Calculated properties

r2SCAN+rVV10 predicts that Rb2PoBr6 (I4/m) has a field gradient Vzz (Rb) of -1.47 ×10²¹ V/m², a field gradient's asymmetry (Rb) of 0.00, a quadrupole coupling size (Rb) of 4.75 MHz, a highest NQR line (Rb) of 2.37 MHz, a field gradient Vzz (Po) of 3.98 ×10²¹ V/m² and a field gradient's asymmetry (Po) of 0.00.